Calculated properties

compound & space group & method & remark & magnetic moment [μB/formula unit] \\
\hline
PbSiC$_{2}$ & Pna2$_{1}$, orthorhombic & r²SCAN & - & 0.00 \\
Lu$_{3}$As$_{2}$Se & Immm, orthorhombic & r²SCAN & - & 0.00 \\
Mg$_{5}$Al$_{6}$O$_{14}$ & R3, rhombohedral & r²SCAN & - & 0.00 \\
CoB & Pnma & BEEF-vdW & - & 0.00 \\
Pt$_{3}$Pb$_{2}$ & Pnma, orthorhombic & r²SCAN & - & 0.00 \\
Ni14PtGe & Amm2 & r²SCAN & - & 9.64 \\
Ti5As6 & P-31m & r²SCAN & - & 0.00 \\
spinel CuRh$_{2}$S$_{4}$ & - & optB86b-vdW & - & 0.00 \\
LaNiIrO$_{6}$ & P312, trigonal & r²SCAN & - & 0.00 \\
orthorhombic SiP & - & r2SCAN+rVV10 & - & 0.00 \\
NiLi$_{2}$CuO$_{4}$ & P2/m, monoclinic & GGA-PBEsol & another spin order may be lower & 2.06 \\
Ti$_{2}$MoReRh$_{2}$C$_{3}$ & R3m, rhombohedral & r²SCAN & - & 0.00 \\
Pt$_{4}$CoRuCu$_{8}$ & P2/m, monoclinic & r²SCAN & another spin order may be lower & 2.56 \\
Li$_{2}$PbGeO$_{4}$ & I$\bar{4}$2m, tetragonal & HSE & - & 0.00 \\
NH$_{4}$GaH$_{3}$Br & P6$_{3}$mc, hexagonal & HSE06+D3 & - & 0.00 \\
Sr$_{3}$TiO$_{5}$ & I4/mcm, tetragonal & r2SCAN+rVV10 & - & 0.00 \\